P4/mbm Mo3B2(100) on Pnma SrHfO3(001) by r2SCAN+rVV10 -> closest atomic contact across the interface 2.11 Å, interface dipole potential step ΔV 1.93 eV
cubic TaIr₃ (110)/2H-AgAlO₂ (101̄0) junction by r2SCAN+rVV10 -> closest atomic contact across the interface 1.94 Å, interface dipole potential step ΔV -0.56 eV
orthorhombic Ru₂Si (100)/β-In₂S₃ (001) junction by r2SCAN+rVV10 -> closest atomic contact across the interface 2.31 Å, interface dipole potential step ΔV -0.61 eV
monoclinic BiSe₂ (100)/cubic GaAs (100) junction by r2SCAN+rVV10 -> closest atomic contact across the interface 2.42 Å, interface dipole potential step ΔV -0.592 eV